Computed values

## wilkmanite (Ni$_{3}$Se$_{4}$)
r2SCAN+rVV10 results
cell volume: 233.5 Å³
number of atoms in the cell: 14
volume per atom: 16.68 Å³

## Pd$_{2}$ZrSn (Fm$\bar{3}$m)
MS2 results
volume of the unit cell: 284.8 Å³
number of formula units Z: 4
volume per atom: 17.80 Å³

## HfNbSi$_{2}$O$_{8}$ (P2)
SevenNet-l3i5 (machine-learned potential) results
volume of the conventional unit cell (12 atoms): 132.9 Å³
volume per atom: 11.07 Å³

## cubic CsSnI3 (Pm-3m)
DFT-PBEsol results
cell volume (5 atoms): 233.7 Å³

## Ag2CdGeS2Se2 (C2)
DFT-PBEsol results
unit cell volume (16 atoms): 381.7 Å³
volume per atom: 23.86 Å³

## Re3SnS4Te4 (R3m)
MACE-MPA-0 (machine-learned potential) results
unit-cell volume (hexagonal axes): 906.4 Å³
number of atoms in the cell: 36

## MgZn2Se3 (Cmc21)
DFT-r2SCAN results
volume of the unit cell (Z = 4): 574.3 Å³
volume per atom: 23.93 Å³

## CaFe$_{2}$P$_{2}$ (I4/mmm)
DFT-PBEsol results
unit cell volume: 138.4 Å³
number of atoms in the cell: 10

## PtNi$_{3}$Ge$_{4}$ (Pm)
DFT-PBEsol results
conventional cell volume (Z = 1): 111.4 Å³

## KBaSnNbO6 (F-43m)
DFT-r2SCAN results
cell volume V (40 atoms): 538.0 Å³

## zinc-blende CdTe (F$\bar{4}$3m)
Stillinger-Weber (force field) results
volume of the unit cell: 271.8 Å³
number of atoms in the cell: 8

## K$_{2}$Fe$_{2}$VO$_{5}$(PO$_{4}$) (C2/m)
r2SCAN+U results
unit cell volume: 889.8 Å³
number of formula units Z: 4
volume per atom: 14.83 Å³